We ran DFT (r2SCAN) on Ag4 La5 Rh1 (P4/mmm) and found that its energy above hull is 41 meV/atom, its cohesive energy is 4.00 eV/atom, its states at Fermi level is 0.86 per eV per atom, its unenhanced Sommerfeld coefficient is 20.3 mJ/(mol K²) and its density is 7.65 g/cm³. When In1 Pd3 Ti1 (C2/m) is calculated with DFT (r2SCAN), the energy above hull is 24 meV/atom, the cohesive energy is 4.48 eV/atom, the states at Fermi level is 0.37 per eV per atom, the unenhanced Sommerfeld coefficient is 4.40 mJ/(mol K²) and the density is 9.98 g/cm³. We ran DFT (r2SCAN) on Au8ZnSn2 (C2/m) and found that its energy above hull is 41 meV/atom, its cohesive energy is 3.28 eV/atom, its states at Fermi level is 0.29 per eV per atom, its unenhanced Sommerfeld coefficient is 7.5 mJ/(mol K²), its density is 14.71 g/cm³ and its formation energy with spin-orbit coupling is -0.059 eV/atom. When Co3 Ge8 Y4 (Pmm2) is calculated with DFT (r2SCAN), the energy above hull is 12 meV/atom, the cohesive energy is 4.74 eV/atom, the states at Fermi level is 0.48 per eV per atom, the unenhanced Sommerfeld coefficient is 16.8 mJ/(mol K²) and the density is 6.75 g/cm³. When Hg1 Sb2 (Cmcm) is calculated with r2SCAN+rVV10, the energy above hull is 56 meV/atom, the cohesive energy is 2.06 eV/atom, the states at Fermi level is 0.36 per eV per atom, the unenhanced Sommerfeld coefficient is 2.55 mJ/(mol K²), the density is 8.61 g/cm³ and the formation energy with spin-orbit coupling is 0.052 eV/atom. When Co4 Nb1 Sc3 (I4/mmm) is calculated with DFT (r2SCAN), the energy above hull is 0.0 meV/atom, the cohesive energy is 4.95 eV/atom, the states at Fermi level is 0.39 per eV per atom, the unenhanced Sommerfeld coefficient is 7.44 mJ/(mol K²) and the density is 6.31 g/cm³. We ran DFT (r2SCAN) on Ti9GaAl2 (P4/mmm) and found that its energy above hull is 24 meV/atom, its cohesive energy is 4.64 eV/atom, its states at Fermi level is 0.88 per eV per atom, its unenhanced Sommerfeld coefficient is 25.0 mJ/(mol K²) and its density is 4.67 g/cm³. When In2 La1 Pt2 (I4/mmm) is calculated with DFT (r2SCAN), the energy above hull is 25 meV/atom, the cohesive energy is 4.93 eV/atom, the states at Fermi level is 0.64 per eV per atom, the unenhanced Sommerfeld coefficient is 7.60 mJ/(mol K²), the density is 11.13 g/cm³ and the formation energy with spin-orbit coupling is -0.895 eV/atom.